{"formula": "tetragonal Au4Ta", "sg": "I4/m", "xc": "MACE-MPA-0 (machine-learned potential)", "volume of the unit cell (Z = 2) [Å³]": 174.9}